We ran r²SCAN+U on CsKMnF4 (I4mm) and found that its hole effective mass mh* in the (001) plane is 29 m0.
When CuAu-ordered Ga2AsP (P-4m2) (at 600 K) is calculated with r2SCAN meta-GGA, the median mean free path (MFP) of heat-conducting phonons is 180 nm, the thermal-conductivity-weighted median phonon group velocity is 2.9 km s⁻¹ and the median relaxation time τ of the heat carriers is 47 ps.